DFT results

We ran r2SCAN on intermetallic CaFe2Co2(116) (space group I4/mmm) (remark: perhaps lowered by a distortion) and found that its surface energy is 1.49 J/m2.
We ran r2SCAN on γ-lithium metaaluminate(101) (remark: may be polar) and found that its surface energy is 1.79 J/m2.
We ran r2SCAN+rVV10 on the (101) face of gold tin selenide AuSn3Se2 (space group I4/mmm) (terminated by a half-occupied layer of Sn, with Se, Sn and Au beneath) and found that its surface energy is 0.49 J/m2.
When the (001) surface of Ba6Ti5OS15 (space group C2221) is calculated with r2SCAN, the surface energy is 0.48 J/m2.
We ran EAM (force field) on intermetallic Co4Ni5(001) (space group I4/mmm) (5.2 Å thin film) and found that its surface energy is 1.97 J/m2.
When intermetallic CsBa2Ir(001) (space group Cmcm) is calculated with r2SCAN+rVV10, the surface energy is 0.24 J/m2.
We ran r2SCAN on intermetallic Sc2MgGa2(001) (space group P4/mbm) and found that its surface energy is 1.51 J/m2.
When CaSn(BO3)2(10-14) (space group R-3) is calculated with r2SCAN, the surface energy is 0.95 J/m2.
We ran PBEsol+D3 on the (11-20) surface of In4NP3 (space group P3m1) (8.0 Å film) (remark: doubtful: it includes the strain energy of another functional's geometry) and found that its surface energy is 0.67 J/m2.
We ran HSE06 on Zr8N2O(010) (space group C2/m) (11.5 Å thin film) (remark: doubtful: it includes the strain energy of another functional's geometry) and found that its surface energy is 2.21 J/m2.
When the (100) surface of CrTc2O2F7 (space group C2) is calculated with r2SCAN+U (remark: may be polar), the surface energy is 1.10 J/m2.
When intermetallic TaMo5(10-10) (space group P-3m1) (15.5 Å thin film) is calculated with PBEsol, the surface energy is 3.34 J/m2.
When Ra3SnSi3Se(24-1) (space group C2/m) is calculated with r2SCAN+rVV10 (remark: perhaps lowered by a distortion), the surface energy is 0.65 J/m2.
We ran PET-MAD-S 1.6 (machine-learned potential) on InGaPSb(11-20) (space group P3m1) (8.4 Å thin film) and found that its surface energy is 0.28 J/m2.
We ran HSE06 on intermetallic Pt4Ag5(110) (space group I4/mmm) (12.0 Å thin film) (remark: doubtful: it includes the strain energy of another functional's geometry) and found that its surface energy is 1.60 J/m2.
When the (001) surface of Zn2SnSe4 (space group I-42m) (ending in half a plane of Sn over 2 Se) is calculated with r2SCAN+rVV10, the surface energy is 0.67 J/m2.
When TiGe3Si8N16(001) (space group Pm) is calculated with r2SCAN (remark: may be polar), the surface energy is 2.31 J/m2.
When the (511) surface of pyrite-type NiS2 (space group Pa-3) is calculated with r2SCAN (remark: may be polar), the surface energy is 0.72 J/m2.
When the (110) surface of CaYPt2 (space group Fm-3m) (4.9 Å film) is calculated with PET-OMAD-S (machine-learned potential), the surface energy is 0.83 J/m2.
When the (100) face of scandium aluminum silicide ScAl2Si (space group I-4m2) (7.7 Å thin film) is calculated with r2SCAN, the surface energy is 1.31 J/m2.
We ran r2SCAN on barium iron arsenide(103) (space group I4/mmm) and found that its surface energy is 0.70 J/m2.
We ran r2SCAN+rVV10 on the (100) surface of Bi2Ge2S5 (space group Pnma) and found that its surface energy is 0.30 J/m2.
We ran r2SCAN+rVV10 on the (311) face of lead tin telluride Pb7SnTe8 (space group Fm-3m) and found that its surface energy is 0.43 J/m2.
We ran r2SCAN on intermetallic ScRu3Be2Al6(10-11) (space group P6/mmm) and found that its surface energy is 1.96 J/m2.
We ran r2SCAN on the (20-21) face of scandium indium nitride Sc2InN (space group P63/mmc) and found that its surface energy is 1.30 J/m2.
We ran r2SCAN on the (021) face of palladium phosphide Pd4P (space group Cmmm) and found that its surface energy is 1.41 J/m2.
We ran HSE06 on the (11-20) surface of SrAg2Zn (space group R3m) (9.1 Å film) (remark: doubtful: it includes the strain energy of another functional's geometry) and found that its surface energy is 0.69 J/m2.
When the (110) face of magnesium gallium tin nitride MgGa2SnN4 (space group Pmn21) is calculated with r2SCAN, the surface energy is 1.59 J/m2.
We ran r2SCAN on zirconium nickel stannide(201) (space group Pnma) (remark: perhaps lowered by a distortion) and found that its surface energy is 1.58 J/m2.
We ran r2SCAN on the (101) surface of Fe5Si2B (space group I4/mcm) and found that its surface energy is 1.93 J/m2.
When the (001) face of barium platinum sulfide Ba3PtS2 (space group Immm) (terminated by a half-occupied layer of BaPt, with BaS beneath) is calculated with r2SCAN+rVV10, the surface energy is 0.68 J/m2.
When intermetallic LiTa5Ru6(011) (space group Immm) is calculated with r2SCAN, the surface energy is 2.46 J/m2.